{"compound": "tetragonal C29H28O4", "space_group": "#82", "method": "r2SCAN+rVV10", "energy above the hull (EAH) [meV atom⁻¹]": 198, "atomization energy per atom [eV atom⁻¹]": 5.04, "mass per unit volume [g/cm³]": 1.21}
{"compound": "orthorhombic RbLiLu2O4", "space_group": "#63", "method": "r2SCAN meta-GGA", "energy above the hull (EAH) [meV atom⁻¹]": 0.0, "atomization energy per atom [eV atom⁻¹]": 5.86, "mass per unit volume [g/cm³]": 7.64}